DFT results

Ta₈Ni₃Pt (P422)
functional: DFT-PBEsol
cell volume V (12 atoms): 188.9 Å³

Y₂Re₂Si₂B (I4/mmm)
functional: DFT-r2SCAN
volume of the unit cell (Z = 2): 249.3 Å³
volume per atom: 17.81 Å³

Ag₂Bi₂TeSCl₄ (Amm2)
functional: SevenNet-l3i5+D3(BJ) (machine-learned potential)
volume of the unit cell (Z = 2): 499.1 Å³

TiGe2O6 (C2)
functional: DFT-PBEsol
conventional cell volume (18 atoms): 272.6 Å³

HfZrZnIn (I4/mmm)
functional: DFT-PBEsol
conventional cell volume (16 atoms): 308.1 Å³

Ga₄NP₂As (P4̄m2)
functional: DFT-r2SCAN
unit-cell volume: 146.1 Å³
number of formula units Z: 1
volume per atom: 18.27 Å³

MoVS₄ (Pmma)
functional: DFT (LDA)
volume of the unit cell: 196.1 Å³
number of atoms in the cell: 12

Hf₃TiNi₂Si₄ (Amm2)
functional: MACE-MPA-0 (machine-learned potential)
conventional cell volume: 303.0 Å³
number of formula units Z: 2

SrCdBiF (P4/nmm)
functional: DFT (LDA)
unit-cell volume (8 atoms): 179.1 Å³

FeCoPt₂ (Pmm2)
functional: DFT-r2SCAN
volume of the unit cell (Z = 1): 54.48 Å³

TaNbS₄ (P3̄m1)
functional: r²SCAN+D3(BJ)
volume of the unit cell: 234.4 Å³
number of formula units Z: 2

LiAlSe2 (P212121)
functional: DFT-r2SCAN
cell volume: 383.0 Å³
number of formula units Z: 4

K₂LiCu₃F₁₂ (C2)
functional: DFT-r2SCAN
volume of the conventional unit cell: 501.5 Å³
number of formula units Z: 2

Ca4ClF7 (Pm)
functional: DFT-PBEsol
cell volume: 182.4 Å³
number of atoms in the cell: 12

HfZrPd2Cu2In2 (P-4m2)
functional: DFT-r2SCAN
volume of the conventional unit cell: 135.8 Å³
number of formula units Z: 1

U₆Ni (I4/mcm)
functional: DFT-PBE
unit cell volume: 545.4 Å³
number of atoms in the cell: 28